In2Nb3Zn (P4/mmm), at 12 GPa by r²SCAN+rVV10 (remark: doubtful) → near-Fermi-level density of states (DOS, window half-width ≈ 0.2 eV) 0.362 states/eV per atom
B27-titanium monoboride by LDA → near-Fermi-level density of states (DOS, window half-width ≈ 0.2 eV) 0.518 states/eV per atom
NiO6VY2 (R-3) by GGA-PBEsol (remark: doubtful) → near-Fermi-level density of states (DOS, window half-width ≈ 0.2 eV) 0.447 states/eV per atom, DOS spin polarization near E_F -99.95 %, maximum spin magnetic moment on a single atom 1.357 Bohr magnetons
CrB-type GeY, (001) plane strained biaxially by +1.6%, remaining dimensions unchanged by WC → near-Fermi-level density of states (DOS, window half-width ≈ 0.2 eV) 0.515 states/eV per atom, avg. Fermi velocity v_F 4.481 10⁵ m/s
Co3Se4V (P-43m) by LDA → near-Fermi-level density of states (DOS, window half-width ≈ 0.2 eV) 0.602 states/eV per atom, polycrystalline shear modulus in the Voigt-Reuss-Hill approximation 22.91 GPa, E_VRH 61.56 GPa, C11 105.8 GPa, C12 45.28 GPa, C44 19.00 GPa
EuRhSi (P4/nmm) by r²SCAN → near-Fermi-level density of states (DOS, window half-width ≈ 0.2 eV) 0.729 states/eV per atom, DOS spin polarization near E_F 41.83 %, polycrystalline shear modulus in the Voigt-Reuss-Hill approximation 44.76 GPa, E_VRH 107.4 GPa, C11 165.8 GPa, C12 61.67 GPa
MnNi2 (Cm) by GGA-PBEsol → near-Fermi-level density of states (DOS, window half-width ≈ 0.2 eV) 1.047 states/eV per atom, maximum spin magnetic moment on a single atom 2.850 Bohr magnetons
Cs3OsS4 (I4/mmm) by r²SCAN → near-Fermi-level density of states (DOS, window half-width ≈ 0.2 eV) 0.570 states/eV per atom, DOS spin polarization near E_F 80.45 %, maximum spin magnetic moment on a single atom 0.802 Bohr magnetons
As4BGaSb2 (P3m1) by GGA-PBEsol → near-Fermi-level density of states (DOS, window half-width ≈ 0.2 eV) 0.384 states/eV per atom
NbPd (Pmma), lattice parameters set to VPd values by rMS-RPBEl → near-Fermi-level density of states (DOS, window half-width ≈ 0.2 eV) 0.768 states/eV per atom, avg. Fermi velocity v_F 4.425 10⁵ m/s
FeNiPd2 (P2/m), at 8 GPa by GGA-PBEsol → near-Fermi-level density of states (DOS, window half-width ≈ 0.2 eV) 0.955 states/eV per atom, avg. Fermi velocity v_F 3.057 10⁵ m/s, DOS spin polarization near E_F -69.05 %, maximum spin magnetic moment on a single atom 2.944 Bohr magnetons
Cu2ScSi (Cmcm), (001) facet, 9.5 Å thick by BEEF-vdW → near-Fermi-level density of states (DOS, window half-width ≈ 0.2 eV) 0.290 states/eV per atom